First-principles data

Within PET-MAD-S 1.6+D3(BJ) (machine-learned potential), WMoTe4 in P-6m2, No. 187 is found to have a unit-cell volume of 154.3 Å³ and a number of atoms in the cell of 6.
Within r2SCAN, PrLuSe3 in Cmcm is found to have a unit cell volume of 528.8 Å³, a number of atoms in the cell of 20 and a volume per atom of 26.44 Å³.
Within r²SCAN+D3(BJ), PtP2 in P-3m1, No. 164 is found to have a conventional cell volume (Z = 1) of 43.62 Å³.
PbCdF6 in R-3, No. 148 was studied in r2SCAN, where its unit cell volume (hexagonal axes, Z = 3) equals 374.4 Å³.
Within r2SCAN, W6Fe7 μ phase is found to have a unit-cell volume (hexagonal axes, 39 atoms) of 516.4 Å³.
Sc7NCl12 in R-3, No. 148 was studied in r2SCAN, where its volume of the conventional unit cell (hexagonal axes, 60 atoms) equals 1279 Å³ and its volume per atom equals 21.31 Å³.
Ta2PtAl3 in R-3m, No. 166 was studied in EAM (force field) (remark: doubtful: it relaxed to a cell whose proportions differ from the given one's by over 8%), where its cell volume V (hexagonal axes) equals 303.8 Å³ and its number of atoms in the cell equals 18.
Ca4YScTe6 in C2/m was studied in HSE06, where its volume of the unit cell equals 722.4 Å³ and its number of atoms in the cell equals 24.
Ti2Cu2GeSi in Pmn21, No. 31 was studied in r2SCAN, where its volume of the unit cell equals 167.8 Å³ and its number of formula units Z equals 2.
Within r2SCAN, Mg2ZnCdS4 in Cm is found to have a unit cell volume of 359.4 Å³ and a number of formula units Z of 2.
Within PBE, Zr9Mn4P in Cmcm, No. 63 is found to have a unit cell volume (56 atoms) of 1049 Å³.
CsNaInBi in R3m, No. 160 was studied in LDA, where its volume of the unit cell (hexagonal axes, Z = 3) equals 457.7 Å³.
Within r²SCAN+U+rVV10, TlV2Br6 in C2/m, No. 12 is found to have a unit cell volume of 548.1 Å³, a number of formula units Z of 2 and a volume per atom of 30.45 Å³.
SrPd2Au4 in I4/mmm, No. 139 was studied in PET-MAD-S 1.6 (machine-learned potential), where its conventional cell volume (Z = 2) equals 270.9 Å³.
Na2CaCl4 in C2/m, No. 12 was studied in vdW-DF3-opt2, where its unit cell volume equals 354.5 Å³ and its number of atoms in the cell equals 14.
TaGa2Al3 in P-4m2, No. 115 was studied in SevenNet-0 (machine-learned potential), where its conventional cell volume (Z = 1) equals 102.0 Å³.
Within LDA, Ba2Ca2HfTi3O12 in P-4, No. 81 is found to have a volume of the unit cell of 240.2 Å³ and a number of atoms in the cell of 20.
Within r2SCAN, ZrGeSi4N8 in Pm, No. 6 is found to have a unit cell volume of 164.6 Å³ and a number of formula units Z of 1.
Within r²SCAN+rVV10, Ga7P2Bi4Sb in R3m, No. 160 is found to have a unit cell volume (hexagonal axes, Z = 3) of 1159 Å³ and a volume per atom of 27.60 Å³.
Within PET-OMat-S (machine-learned potential), PtZn2Ga in P63/mmc, No. 194 is found to have a conventional cell volume of 129.6 Å³ and a number of formula units Z of 2.
CaCoC in P21/c, No. 14 was studied in r2SCAN, where its cell volume V equals 171.7 Å³ and its number of atoms in the cell equals 12.
Within PBEsol, L12 AuPd3 in Pm-3m, No. 221 is found to have a cell volume V of 60.47 Å³ and a number of formula units Z of 1.
Within PET-OMat-S (machine-learned potential), Y2MnSe4 in Fd-3m, No. 227 is found to have a conventional cell volume (56 atoms) of 1561 Å³ and a volume per atom of 27.88 Å³.
Within r2SCAN, La5AgS8 in I-4 is found to have a cell volume (Z = 2) of 666.1 Å³.
Hg4S2SeTe in Cm, No. 8 was studied in Stillinger-Weber (force field), where its unit cell volume equals 444.2 Å³ and its number of formula units Z equals 2.
Within PBEsol, HfSn3O8 in P2/m, No. 10 is found to have a unit cell volume of 147.1 Å³, a number of atoms in the cell of 12 and a volume per atom of 12.26 Å³.
Within HSE06, wurtzite CdTe in P63mc is found to have a volume of the unit cell (4 atoms) of 141.4 Å³.
Within PBEsol, bcc Nb is found to have a conventional cell volume of 34.91 Å³, a number of atoms in the cell of 2 and a volume per atom of 17.46 Å³.
Ba4Pt in Cmce, No. 64 was studied in r²SCAN+rVV10, where its unit cell volume (20 atoms) equals 1051 Å³ and its volume per atom equals 52.54 Å³.
Within WC, LaNbO4 in P-4m2 is found to have a unit cell volume of 74.46 Å³ and a number of formula units Z of 1.
Within r2SCAN, Co3Ga in Fm-3m, No. 225 is found to have a cell volume of 182.7 Å³, a number of atoms in the cell of 16 and a volume per atom of 11.42 Å³.
Within r2SCAN, hcp Sr in P63/mmc is found to have a unit cell volume of 114.2 Å³ and a number of atoms in the cell of 2.